Calculated properties

| formula | symmetry | case | expt. | functional | remark | result |
|---|---|---|---|---|---|---|
| VCo10B3 | Fm-3m | - | - | r2SCAN+SOC | - | orbital moments (spins along a, V) -0.012 μB |
| Ta4V5WC5 | P3m1 | B_C defect (site 1 of 5), 20% B doping | - | HSEsol | - | density of states within about 0.4 eV of the Fermi level 0.302 states/eV per atom |
| CsPbRhCl6 | P312 | - | - | r2SCAN+SOC | - | valence spin splitting 91 meV; valence spin splitting coefficient α 0.28 eV Å; conduction spin splitting 2 meV |
| MnTa6C3S6 | C2/m | - | - | DFT-r2SCAN | - | elastic constant (C44) 45.9 GPa; elastic constant (C55) 45.8 GPa; elastic constant (C66) 104 GPa; elastic constant (C15) 6.4 GPa; elastic constant (C25) -6.0 GPa; elastic constant (C35) 0.1 GPa |
| calcium fluoride | Pnnm | - | - | MS-PBEl | - | energy relative to the fluorite structure 40.22 meV/atom |
| Zn3PBr2F | Pm | - | - | r2SCAN+rVV10 | - | electron density of states mass 0.27 m_e; effective density of conduction states at 300 K 3.6e+18 per cm³; distance to the next conduction band 1.11 eV; hole mass 0.47 m_e; hole density of states mass 0.96 m_e; effective density of valence states at 300 K 2.4e+19 per cm³ |
| Ca2W3O8 | Cm | conduction-band electrons | - | r2SCAN+U+SOC | - | Seebeck coefficient at 600 K (doping 1e+18 per cm³) -801 μV/K; Seebeck coefficient at 600 K (doping 1e+19 per cm³) -603 μV/K; Seebeck coefficient at 600 K (doping 1e+20 per cm³) -404 μV/K; Seebeck coefficient at 600 K (doping 1e+21 per cm³) -203 μV/K |
| copper metasilicate | Pmma | -2.4% equibiaxial strain in (001), other strain components zero | - | DFT (LDA) | not the ground state | net magnetic moment 0.20 μB/atom |
| Ga3Al2P4As | R3m | - | - | PET-MAD-S 1.6 (machine-learned potential) | - | lowest optical phonon at the zone centre (negative if imaginary) 55.64 cm⁻¹; mean lattice thermal conductivity at 300 K 45.46 W/(m K); lattice thermal conductivity across the c axis at 300 K 53.41 W/(m K); lattice thermal conductivity along the c axis at 300 K 29.57 W/(m K); mean lattice thermal conductivity at 300 K with a single isotope of each element 46.71 W/(m K) |
| YRh2Zn4 | P42/mnm | (100) surface, 7.4 Å film | - | DFT-r2SCAN | - | mean distance to the nearest neighbour 2.551 Å; distance between the film's outermost nuclei 6.921 Å; shortest distance between two atoms 2.443 Å |
| a-Ge40S50Te10 | - | - | - | DFT-r2SCAN | a learned potential made the glass | static dielectric constant 12.3 |
| Ta2Ni5 | Ibam | - | - | DFT-PBEsol | without LO-TO splitting | highest zone-center phonon frequency 302 cm-1 |
| Sc2AlMoO6 | R3 | - | - | DFT-HSE06 | - | electronic permittivity 4.38; refractive index 2.09; birefringence 0.060; reflectance below the gap 0.125; electronic polarisability 13.7 Å³ per formula unit |
| SrIn2Sn | P21/m | - | - | DFT-r2SCAN | - | resistivity times mean free path along worst axis 78.0 ×10⁻¹⁶ Ω m² |
| gadolinium hexaboride | Pm-3m | - | C44 = 42 GPa (single crystal, 200 K, ultrasonic) | HSEsol | - | elastic constant C33 502 GPa; elastic constant C44 53.7 GPa; elastic constant C66 53.7 GPa |
| amorphous Y2O3-doped ZrO2 (13.6 mol% Y2O3) | - | - | - | r2SCAN+rVV10 | a learned potential made the glass | electronic dielectric constant 4.49; static dielectric constant 22.2 |